Formula, Symmetry, Case, Theory, Remark, Result
Sr-Pt-Cu compound SrPtCu, "Imma, no. 74", -, r²SCAN, -, plasma frequency 3.48 eV; RMS Fermi velocity 6.12 ×10⁵ m/s; ρ·λ 26.1 ×10⁻¹⁶ Ω m²; smallest principal plasma frequency 3.38 eV; largest principal value of ωp 3.60 eV; product of resistivity and electron mean free path along the most favourable axis 24.5 ×10⁻¹⁶ Ω m²
copper aluminum telluride CuAl3Te5, "P1, no. 1", -, r²SCAN, -, K0 36 GPa
PbSiP2, "I-42d, no. 122", (101) surface plane, r²SCAN+rVV10, -, specific surface energy 0.62 J m⁻²
scandium hafnium nitride Sc3HfN4, "I4/mmm, no. 139", -, r²SCAN, -, ΔEf -2.18 eV/atom
zirconium telluride Zr2Te3, "R-3, no. 148", "(2-1-13) surface plane, terminated by 2 Te over Zr3Te (out of Zr3Te2) and 2 Te", r²SCAN+rVV10, -, work function Φ 4.09 eV
Rh3Ir4, I4/mmm, -, r²SCAN, -, imaginary part of the dielectric constant due to interband transitions at 0.5 eV 195; imaginary part of the dielectric constant due to interband transitions at 0.75 eV 79; imaginary part of the dielectric constant due to interband transitions at 1 eV 54; imaginary part of the dielectric constant due to interband transitions at 1.25 eV 46; imaginary part of the dielectric constant due to interband transitions at 1.5 eV 43; imaginary part of the dielectric constant due to interband transitions at 2 eV 37
CSi3, "P-6m2, no. 187", -, r²SCAN, -, lattice parameter a 3.422 Å; c lattice constant 11.69 Å; D_calc 2.697 g/cm^3; average nearest-neighbor distance ⟨dNN⟩ 2.028 Å; smallest first-neighbour distance of carbon 1.916 Å; maximum distance from C to its first-shell neighbors 2.053 Å
Gd deposited on F-terminated diamond(111), -, -, r²SCAN with HSE06 band edges, this method failed its lab check; 4f levels left out, Ec − EF at the interface 1.25 eV; EF − Ev at the interface 4.05 eV
Nb-Rh-Pt-Pd compound NbRhPtPd, "I-4m2, no. 119", on the lattice of NbRhPtCu, r²SCAN+SOC, -, density of states within about 0.2 eV of the Fermi energy 0.605 states/eV per atom; average electron speed at the Fermi level 3.821 10⁵ m/s
ordered CrSe1.5S0.5, "Cm, no. 8", -, DFT-LDA, -, magnetic moment per atom 0.00 μB per atom
2H Cu3Al martensite, -, -, r²SCAN, -, average linear thermal expansion coefficient at 300 K 14.4 ×10⁻⁶ K⁻¹; average linear thermal expansion coefficient between 300 and 1000 K 15.2 ×10⁻⁶ K⁻¹; coefficient of thermal expansion at 300 K in the full quasiharmonic approximation 15.6 ×10⁻⁶ K⁻¹; electronic contribution to the thermal expansion coefficient 0.1 ×10⁻⁶ K⁻¹; thermodynamic Gruneisen parameter (300 K) 1.99; isochoric temperature derivative of pressure at 300 K 6.4 MPa/K
LaB3O6, "C2/c, no. 15", -, r²SCAN+rVV10, -, K0 134 GPa
Ti-Mo-Al compound Ti3MoAl2, "P-3m1, no. 164", "(10-10) surface plane, 7.7 Å film", DFT-LDA, -, density of states within about 0.2 eV of the Fermi energy 0.973 states/eV per atom
radium zinc phosphide Ra2ZnP2, "Ibam, no. 72", -, r²SCAN+rVV10, -, electric field gradient Vzz at P -3.18 ×10²¹ V/m²; asymmetry parameter of the electric field gradient at P 0.19
melilite-type Ba2ZnGe2O7, -, at 300 K, r²SCAN, -, median free path ℓ of the phonons that carry heat 43 nm; median speed of heat-carrying phonons 2.3 km s⁻¹; τ_median of heat-conducting phonons 17 ps
MnGaTeO6, "C2/c, no. 15", at 300 K, r²SCAN+U, -, wavenumber below which vibrational modes carry 50% of the heat current 80 1/cm; wavenumber below which vibrational modes carry 90% of the heat current 227 1/cm
platinum indium germanide PtIn6Ge2, "P-62m, no. 189", -, r²SCAN, -, ΔEf -0.10 eV/atom
Ca5MnO6, C2/m, -, r²SCAN+U and HSE06, -, ε_inf 3.51; ionic dielectric constant ε_ion 13.9; index of refraction 1.87; birefringence 0.008; R (below Eg) 0.092; electronic polarizability volume 17.3 Å³ per formula unit
cesium copper nickel fluoride CsCuNiF5, "Imma, no. 74", -, HSE, -, calculated bandgap 4.05 eV
Sc-Pd-In compound Sc5Pd4In, "P4/mmm, no. 123", -, r²SCAN, -, 3d orbital population per Sc atom (occupied states) 1.8; band center ε_3d − EF of occupied Sc states -2.31 eV; 4d orbital population per Pd atom (occupied states) 9.3; band center ε_4d − EF of occupied Pd states -3.71 eV; 5s orbital population per In atom (occupied states) 1.2; band center ε_5s − EF of occupied In states -5.93 eV
C10H16MgO14, P2/m, -, r²SCAN+rVV10 shifted to the HSE06 gap, -, threshold energy for direct absorption of 1 per micrometer 4.36 eV; calculated absorption onset energy minus bandgap 0.32 eV; threshold energy for direct absorption of 10 per micrometer 4.44 eV; optical absorption coefficient for vertical transitions at a wavelength of 589 nm 0.00 per μm; η_max of an ideal 0.5 μm thick solar cell (direct transitions only) 0.0 %
BaCa2SbAs, "P4mm, no. 99", -, r²SCAN+rVV10 and r²SCAN, -, αe 1.74; polaron binding energy E_pol (electron) 30 meV; electron-polaron mass m_pol 0.73 m₀; hole Fröhlich coupling constant 2.71; binding energy of the hole polaron 47 meV; polaron effective mass mp* (holes) 2.2 m₀
Zr-Ni-Cu-Ga compound ZrNiCuGa, "F-43m, no. 216", -, r²SCAN, -, ΔEf -0.45 eV/atom
Ag3Po2Cl2, "C2/m, no. 12", -, r²SCAN+rVV10, -, ΔEf -0.32 eV/atom
rubidium strontium bromide Rb6SrBr8, "R-3, no. 148", -, r²SCAN+rVV10 shifted to the HSE06 gap, -, zero-frequency electronic refractive index 1.64; ε_inf 2.69; refractive index at 589 nm 1.66; optical anisotropy Δn in the long-wavelength limit 0.001; optical anisotropy Δn (589 nm) 0.001; Abbe number (νd) 38
Sc2InS, R-3m, -, r²SCAN, -, "colour parameter L* 79; CIELAB a* 0.00; CIE b* 11; CIE 1976 a,b chroma 11"
yttrium silver palladium oxide YAgPd6O8, "Pm-3, no. 200", -, r²SCAN, -, ΔEf -1.06 eV/atom
3R-WSe2, "R3m, no. 160", "tungsten self-interstitial, in the growth that favours it most", r²SCAN+rVV10 with HSE06 band edges, further charges may be stable, formation energy for EF in the middle of the band gap 5.44 eV
barium magnesium selenide BaMgSe2, "Cmcm, no. 63", -, SOGGA, -, lowest zone-center optical phonon frequency (negative if imaginary) -40.65 1/cm
strontium iridium phosphide SrIr2P2, "P3221, no. 154", -, HSE06 + SOC, -, a-axis electrical conductivity per relaxation time σ/τ of the undoped material at 300 K 0.00027 ×10¹⁸ per Ω m s; a-axis electrical conductivity per relaxation time σ/τ of the undoped material at 600 K 0.091 ×10¹⁸ per Ω m s; a-axis electrical conductivity per relaxation time σ/τ of the undoped material at 900 K 0.75 ×10¹⁸ per Ω m s; ratio of c-axis electrical conductivity to relaxation time at 300 K without doping 0.00040 ×10¹⁸ per Ω m s; ratio of c-axis electrical conductivity to relaxation time at 600 K without doping 0.15 ×10¹⁸ per Ω m s; ratio of c-axis electrical conductivity to relaxation time at 900 K without doping 1.3 ×10¹⁸ per Ω m s
Fe-Pd compound FePd, "Pmma, no. 51", -, r²SCAN, -, elastic stiffness constant C11 277 GPa; elastic stiffness constant C12 94.8 GPa; elastic stiffness constant C13 113 GPa; elastic stiffness constant C22 321 GPa; elastic stiffness constant C23 125 GPa; elastic stiffness constant C33 296 GPa
Rb2RuNOF5, "I4mm, no. 107", -, optB86b-vdW, -, volume per atom 16.2 Å3/atom